Computed values

[r²SCAN+rVV10] (C6H12N10)Cl2 [P-1, triclinic]: m*_DOS (electrons) = 4.6 m0, effective density of states in the conduction band at 300 K = 2.5e+20 per cm³, E_CB2 − E_CB1 = 2.72 eV, m_h* = 12 m0, hole density-of-states effective mass = 14 m0, effective DOS N_v (T = 300 K) = 1.3e+21 per cm³
[r²SCAN] NaScSi2O6 pyroxene, 600 K: phonon thermal conductivity along the a axis = 2.3 W/m·K, b-direction phonon thermal conductivity k_ph = 2.3 W/m·K, c-axis phonon thermal conductivity k_ph = 4.0 W/m·K
[r²SCAN+rVV10] Y6C2I7 [C2/m, monoclinic]: density of states at the Fermi level = 0.26 per eV per atom
[r²SCAN] strontium copper oxide (SrCu2O2) [I41/amd, tetragonal]: temperature coefficient of the conduction band edge at 300 K (fixed lattice) = -0.39 meV/K, zero-point renormalization of the conduction band minimum at fixed lattice parameters = -71 meV, electron–phonon renormalisation of the conduction band minimum at 300 K with fixed lattice parameters = -158 meV
[r²SCAN] Na3N [P6/mmm]: L* = 55, a* (CIELAB colour) = 10, CIELAB b* = -19, CIELAB chroma C* = 22
[r²SCAN+rVV10] potassium neptunium tin sulfide (K2NpSnS4) [P2/m, monoclinic]: average K Bader charge = 0.81 e, average Np Bader charge = 2.01 e, average Sn Bader charge = 1.10 e, average S Bader charge = -1.18 e
[r²SCAN+rVV10 with HSE06 band edges] 1L-ZrSe2/titanium diselenide interface (remark: this method failed a lab check: a barrier's change between two contacts, against spectra): Φ_Bn = 0.52 eV, Φ_Bp = 0.523 eV
[r²SCAN+rVV10] francium holmium sulfide (FrHo5S8) [C2/m, monoclinic]: electron effective mass m* = 0.61 m0
[GGA-PBEsol] SmAsTe [Pnma], (010) surface, 4.0 Å film: average DOS within approximately ±0.2 eV of the Fermi level = 3.354 states/eV per atom, electron spin polarization in an energy window around E_F = 99.90 %, maximum atom-resolved spin moment = 5.680 μB
[r²SCAN+rVV10] BaB2Se6(001) [Cmce]/TbNiSb(110) [F-43m] interface: work per unit area to separate the interface into two free surfaces = 1.16 J/m2, minimum interfacial distance = 2.39 Å, interface dipole Δ = 0.895 eV
[r²SCAN] InScCu2O2Te2 [P4mm, tetragonal], P = 10 GPa: lowest Γ-point phonon frequency excluding acoustic modes (imaginary reported as negative) = 66.05 cm^-1
[HSE06 with spin–orbit coupling] potassium silver antimonide (K2AgSb) [Cmcm, orthorhombic]: intrinsic conductivity per unit relaxation time (σ/τ) at T = 900 K = 0.00031 ×10¹⁸ per Ω m s